First-principles data

Y4Te3S4 (C2/m), electron transport
functional: HSE06 + SOC
thermoelectric power (TEP) at 300 K with doping of 1e+18 per cubic centimetre: -518 μV K⁻¹
thermoelectric power (TEP) at 300 K with doping of 1e+19 per cubic centimetre: -327 μV K⁻¹
thermoelectric power (TEP) at 300 K with doping of 1e+20 per cubic centimetre: -185 μV K⁻¹
thermoelectric power (TEP) at 300 K with doping of 1e+21 per cubic centimetre: -61 μV K⁻¹

Sr3P3N7 (P2/c), valence-band holes
functional: HSE06 + SOC
thermoelectric power (TEP) at 300 K with doping of 1e+18 per cubic centimetre: 650 μV K⁻¹
thermoelectric power (TEP) at 300 K with doping of 1e+19 per cubic centimetre: 452 μV K⁻¹
thermoelectric power (TEP) at 300 K with doping of 1e+20 per cubic centimetre: 258 μV K⁻¹
thermoelectric power (TEP) at 300 K with doping of 1e+21 per cubic centimetre: 81 μV K⁻¹

PdK4P2S8 (P-1), valence-band holes
functional: HSE06 + SOC
thermoelectric power (TEP) at 300 K with doping of 1e+18 per cubic centimetre: 671 μV K⁻¹
thermoelectric power (TEP) at 300 K with doping of 1e+19 per cubic centimetre: 473 μV K⁻¹
thermoelectric power (TEP) at 300 K with doping of 1e+20 per cubic centimetre: 276 μV K⁻¹
thermoelectric power (TEP) at 300 K with doping of 1e+21 per cubic centimetre: 98 μV K⁻¹

InAu2CuO6 (C2/c), valence-band holes
functional: r²SCAN + SOC
remark: The undoped crystal's own electrons and holes change the coefficient by 10 μV/K or more up to 10¹⁹ per cm³ at 600 K and up to 10²⁰ at 900 K, and the second set's often at heavier doping and lower temperature too. Those values, of which some even have their sign reversed, hang on the gap, and on giving electrons and holes the same relaxation time. r2SCAN usually makes a gap too narrow. HSE06 gives these bands a gap of 1.81 eV; The holes are so heavy that they may hop rather than move in bands, which the calculation assumes
thermoelectric power (TEP) at 300 K with doping of 1e+18 per cubic centimetre: 751 μV K⁻¹
thermoelectric power (TEP) at 300 K with doping of 1e+19 per cubic centimetre: 552 μV K⁻¹
thermoelectric power (TEP) at 300 K with doping of 1e+20 per cubic centimetre: 354 μV K⁻¹
thermoelectric power (TEP) at 300 K with doping of 1e+21 per cubic centimetre: 158 μV K⁻¹